DFT results

When BaLiSn2 in Cmcm is calculated with r²SCAN, the frequency of the softest optical mode at the Brillouin-zone center is 3 cm⁻¹ and the frequency of the highest optical mode at q = 0 neglecting LO–TO splitting is 356 cm⁻¹. We ran GGA-PBEsol on YRuSi in Pnma and found that its average volume per atom is 17.4 Å^3/atom. We ran r²SCAN on Pt2ZnAl2Si in P-4m2 and found that its calculated band-gap energy is 0.00 eV. We ran r2SCAN+rVV10 on Mg5TaO3N3 in C2/m and found that its crystal density is 5.52 g/cm³, its formation energy ΔEcp relative to the most competing phases is 13 meV/atom and its atomization energy per atom is 5.55 eV/atom. We ran r²SCAN on BiF3 (bismuth trifluoride) in Pm-3m and found that its net spin moment is 0.00 Bohr magnetons per atom. When ZrGeSi2N4O2 in P1 is calculated with MACE-MPA-0 (machine-learned potential), the minimum optical phonon frequency ω_min at the Γ point (imaginary modes negative) is 97.58 cm⁻¹. When zinc-blende GeSi ((001) in-plane biaxial strain of +0.5%) is calculated with BLYP, the calculated direct gap Eg,dir is 0.614 eV. We ran r2SCAN+U on Na2FeF6 in P-31m and found that its average volume per atom is 12.6 Å^3/atom.